First-principles data

Crystal; Symmetry; System; Theory; Remark; Result
CrGdSc22Se24Te12; Pmm2; -; r²SCAN+rVV10; the magnetic order is undecided; "maximum local magnetic moment 6.99 μ_B; spontaneous magnetization 0.03 T; energy change from FM to the most stable non-FM ordering -6 meV per magnetic atom"
DySI; Pmmn; at 300 K; r²SCAN+rVV10; -; "lattice contribution to the thermal conductivity along a within one grain of size 100 nm 2.6 W/m-K; lattice thermal conductivity along the b axis within a single 100 nm grain 2.4 W/m-K; c-axis κph within one 100 nm crystallite 0.34 W/m-K"
Ag2GeO6Te; R3; conduction electrons; HSE06 with spin–orbit coupling; -; "thermoelectric power at 300 K and a carrier density of 1e+18 cm⁻³ -338 uV/K; thermoelectric power at 300 K and a carrier density of 1e+19 cm⁻³ -155 uV/K; thermoelectric power at 300 K and a carrier density of 1e+20 cm⁻³ -42 uV/K"
HfMn2Se6Tl3; C2/m; -; r²SCAN+rVV10; -; "intraband plasma frequency 1.80 eV; rms Fermi velocity ⟨v_F²⟩^(1/2) 3.12 ×10⁵ m/s; ρλ 52.8 ×10⁻¹⁶ Ω m²; ωp,min 1.41 eV; plasma frequency along the direction where it is highest 2.20 eV; best-axis ρλ 39.5 ×10⁻¹⁶ Ω m²"
ordered Cd0.5Hg0.25Zn0.25Te; Cm; -; Stillinger-Weber (force field); -; bulk modulus B 45 GPa
FeSc3; Cmcm; -; r2SCAN meta-GGA; -; mean net atomic charge of Fe from Bader analysis -2.74 e
Pt12Si5; I4/m; -; r2SCAN meta-GGA; -; "lightness (L*) 78; redness (a*) 0.00"
W2Mo; I4/mmm; (110) surface, 11.1 Å film; DFT-LDA; -; theoretical bandgap energy 0.0 eV
Ca4F5N; Immm; for T = 300 K; r2SCAN meta-GGA; -; "cutoff frequency for 50% of the phonon heat transport in 100 nm grains 120 cm^-1; cutoff frequency for 90% of the phonon heat transport in 100 nm grains 292 cm^-1"
Al3N4Y; Cm; interstitial Ni (Ni_i); HSE06 hybrid DFT; further charges may be stable; "(+2/+1) defect level above the top of the valence band 1.15 eV; (+2/+1) defect level below the bottom of the conduction band 2.59 eV; (+1/0) defect level above the top of the valence band 1.98 eV; donor ionization energy (+1/0) 1.76 eV"
Ca8N4Se; F-43m; at 300 K; r2SCAN meta-GGA; -; "force from third-order IFCs as % of that from second-order IFCs at classical thermal displacements 20; percentage of the inverse lifetime of heat-carrying phonons due to four-phonon collisions 6; Wigner coherence term as a percentage of total κL 17"
AsCa8I4P3; R-3m; O replacing As (O_As); r²SCAN+rVV10 with HSE06 band edges; further charges may be stable; "number of unpaired spins in charge state +1 0.00; number of unpaired spins in charge state 0 1"
Fm-3m Ar(111)/R-3c AlF3(0001) heterostructure; -; -; r²SCAN+rVV10 with HSE06 band edges; -; "valence band offset of the film with respect to the substrate 2.45 eV; conduction band offset of the film with respect to the substrate 2.12 eV"
Ge12InNi4Yb7; P4/m; -; r2SCAN meta-GGA; -; "mean net atomic charge of Yb from Bader analysis 1.39 e; mean net atomic charge of Ni from Bader analysis -0.46 e; mean net atomic charge of In from Bader analysis -0.46 e; mean net atomic charge of Ge from Bader analysis -0.62 e"
a-B10Nb22Zr68; -; -; r2SCAN meta-GGA; "a learned potential made the glass; this method failed its lab check"; "total thermal conductivity (300 K) 5.57 W/m-K; charge-carrier thermal conductivity at 300 K 4.95 W/m-K; phonon contribution to the thermal conductivity at 300 K 0.62 W/m-K"
C22H16F6O2S2; P-1; -; r²SCAN+rVV10; -; bulk modulus B 12 GPa